## strontium hexaferrite [P63/mmc, #194]
hybrid DFT (HSE06) results
magnetic moment: 20.00 μB per formula unit

## TlIBr2 [R-3m, #166]
r2SCAN+rVV10 results
net magnetic moment: 0.00 μB per formula unit

## RbCu2As4 [I4/mmm]
r2SCAN+rVV10 results
total magnetic moment per formula unit: 0.00 μB

## Sr2Ga [C2/m]
optB86b-vdW results
magnetic moment: 0.00 μB/formula unit

## Pd4CoSr [Cmmm, #65]
DFT (r2SCAN) results
remark: the magnetic order is undecided
total spin moment per formula unit: 2.9 μB

## ZnGeAsP [Cc, #9]
r2SCANh results
magnetic moment: 0.00 μB per formula unit

## Ru7As [P-6m2, #187]
DFT (r2SCAN) results
magnetic moment: 0.00 μB per formula unit

## SnCs2F4 [Fmm2, #42]
DFT (r2SCAN) results
total spin moment: 0.00 μB/formula unit

## Cd6Ba2Na [I41/amd, #141]
DFT (r2SCAN) results
magnetic moment: 0.00 μB per formula unit

## tantalum borate [I41/a, #88]
DFT (PBE) results
net magnetic moment: 0.00 μB/formula unit

## Cu2YKO4 [Amm2, #38]
TPSS results
remark: doubtful
total spin moment: 0.40 μB/formula unit

## MoTl2Cl6 [I4/mmm, #139]
DFT (r2SCAN) results
total spin moment: 0.00 μB/formula unit

## Co2Rh2Y4BC [I4/mmm, #139]
DFT (r2SCAN) results
remark: another spin order may be lower
magnetic moment: 2.11 μB/formula unit

## silver zinc tin sulfide [C2221, #20]
DFT (r2SCAN) results
net magnetic moment per f.u.: 0.00 μ_B

## GdY2PtAu2In3 [Amm2]
DFT (r2SCAN) results
magnetic moment: 0.00 μB per formula unit

## TiHfRbN3 [Cmcm, #63]
DFT (r2SCAN) results
net magnetic moment per f.u.: 0.00 μ_B

## Sm2CoCrO6 [P21/c]
DFT (r2SCAN) results
remark: 4f moments left out
magnetic moment: 3.0 μB per formula unit

## Fe3Co2PtNi2 [Fmmm]
DFT (r2SCAN) results
remark: doubtful: it relaxed to a cell whose proportions differ from the given one's by over 8%; another spin order may be lower
magnetic moment: 14.41 μB per formula unit

## orthorhombic VCaO3
hybrid DFT (HSE06) results
magnetic moment: 0.00 μB/formula unit

## copper(II) orthovanadate [P-1, #2]
HISS results
remark: other calculations of this phase find no net moment
net moment: 3.00 μB/formula unit

## Fe2Eu3C6 [P63/m, #176]
PBE+U results
remark: another spin order may be lower
net magnetic moment: 18.72 μB per formula unit

## GaCuLaGe2 [I4mm, #107]
DFT (r2SCAN) results
magnetic moment: 0.00 μB/formula unit

## silver indium sulfide [R-3m, #166]
r2SCAN+rVV10 results
total magnetic moment: 0.00 μB/formula unit

## Mg5GdSb4 [P-3m1, #164]
DFT (r2SCAN) results
total magnetic moment: 7.42 μB per formula unit